[GGA-PBEsol] GeSiO4 in P2221 (remark: without LO-TO splitting): highest zone-center phonon frequency = 1080 cm⁻¹
[TASK] Zn5SSe2Te2 in R3m, #160: hole mass (harmonic mean over directions) = 0.319 m_e
[r2SCAN+rVV10 shifted to the HSE06 gap] C13H8CuF3N2Se in C2/m, #12: calculated onset above band gap = 0.14 eV, onset of direct absorption at 10 per μm = 2.42 eV, direct absorption at 589 nm = 0.57 per μm, efficiency of an ideal solar cell 0.5 μm thick by direct absorption = 18.7 %
[HSE06 + spin-orbit coupling] FeSi-type GaPt: undoped Seebeck coefficient (300 K) = 19 μV/K, undoped Seebeck coefficient (600 K) = 31 μV/K, undoped Seebeck coefficient (900 K) = 38 μV/K
[r²SCAN] Sn4Mg4Ba3 in Immm, #71: states at Fermi level with spin-orbit coupling = 0.12 per eV per atom
[r²SCAN] Mg5Si2O8F2 in P21/c, #14: electron density of states mass = 0.45 m_e, effective density of conduction states at 300 K = 7.5e+18 per cm³, distance to the next conduction band = 1.73 eV, hole mass = 4.5 m_e, hole density of states mass = 5.9 m_e, effective density of valence states at 300 K = 3.6e+20 per cm³
[r2SCAN+rVV10] ZnAu2F8 in C2/m: calculated band gap = 1.95 eV
[SevenNet-l3i5 (machine-learned potential)] PtPdNi2SiGe3 in Pm, -2.4% uniaxial strain along [001]: energy relative to the unstrained cell = 1.144 meV/atom, uniaxial stress, positive in tension = -1.021 GPa
[r²SCAN] NiRh2Co in I-4m2, #119: volume = 12.6 Å³ per atom
[HSE] MoYB4 in Pbam, #55, C replacing B (CB), Wyckoff position 4h (0.11, 0.55, 0.5): transition level above valence band (+1/0) = 0.53 eV, transition level below conduction band (+1/0) = 0.00 eV
[r²SCAN] Pt dissolved in Al at 450 K: free energy of segregation to grain boundaries = -0.592 eV, segregation energy at the deepest site = -0.788 eV, volume added per dissolved atom = -4.76 Å³
[r²SCAN] TaAu2Zn in P4/mmm: wavelength (dip in reflectance) = 430 nm, reflectance (dip in reflectance) = 41 %
[AK13] AlGa2As3 in P31m, #157, Si replacing Ga (SiGa) (site 1 of 2), 1 out of 12: calculated widest gap near the Fermi level = 1.409 eV, calculated gap between filled and empty levels = 0.000 eV
[r2SCAN + spin-orbit coupling] CaLiN in Pnma, #62, electron carriers: highest power factor over relaxation time (300 K) = 2.3 ×10¹⁰ W/(m K² s), highest power factor over relaxation time (600 K) = 6.4 ×10¹⁰ W/(m K² s), highest power factor over relaxation time (900 K) = 13 ×10¹⁰ W/(m K² s)
[r2SCAN+rVV10 shifted to the HSE06 gap] C6H12Cl2CuN4O4 in P21/c, #14: onset of direct absorption at 1 per μm = 3.88 eV, calculated onset above band gap = 0.00 eV, onset of direct absorption at 10 per μm = 5.66 eV, direct absorption at 589 nm = 0.00 per μm, efficiency of an ideal solar cell 0.5 μm thick by direct absorption = 0.1 %
[HSE06 + spin-orbit coupling] Ba2Mg2Sb3 in C2/m, holes: Seebeck coefficient at 300 K (doping 1e+18 per cm³) = 497 μV/K, Seebeck coefficient at 300 K (doping 1e+19 per cm³) = 299 μV/K, Seebeck coefficient at 300 K (doping 1e+20 per cm³) = 109 μV/K
[r²SCAN] PtSr2BaO6 in P21/c, #14: net magnetic moment = 0.20 μB per atom
[r²SCAN] ZnPdTi in P63/mmc, #194: reflectance (450 nm) = 53 %, reflectance (550 nm) = 64 %, reflectance (633 nm) = 64 %, reflectance (650 nm) = 63 %
[r2SCAN+rVV10] CuAl(Te0.896S0.104)2 in I-42d, #122, random-alloy phase: mean nearest neighbour distances (Cu–Te) = 2.57 Å, mean nearest neighbour distances (Cu–S) = 2.32 Å, mean nearest neighbour distances (Al–Te) = 2.62 Å, mean nearest neighbour distances (Al–S) = 2.33 Å
[r²SCAN] Pb3SnC2Ge2 in Pmm2, #25, under biaxial strain of +0.8% in the (001) plane: lowest optical phonon at the zone centre (negative if imaginary) = 31.67 cm⁻¹
[r2SCAN+U] WUO6 in P4, #75: electronic permittivity = 5.55, lowest optical vibration = 100 cm⁻¹, highest vibration at Γ, with the longitudinal shift = 953 cm⁻¹, largest principal refractive index = 2.41, largest principal Born charge of W = 10.26 e
[HSE06+D3(BJ)] AsS in Fm-3m, #225, P = 4.5 GPa: density of states within about 0.2 eV of the Fermi level = 0.490 states/eV per atom, mean Fermi velocity = 14.10 10⁵ m/s
[r2SCAN shifted to the HSE06 gap] ThH2S in Pmmn, #59: refractive index at 589 nm (along a) = 2.93, refractive index at 589 nm (along b) = 2.93, refractive index at 589 nm (along c) = 2.98
[r2SCAN+rVV10 with HSE06 band edges] orthorhombic osmium diphosphide (101) with a tetragonal ditantalum boride (001) overlayer (remark: this method failed a lab check: a barrier's change between two metals on one substrate): electron barrier = 0.57 eV, hole barrier = 0.81 eV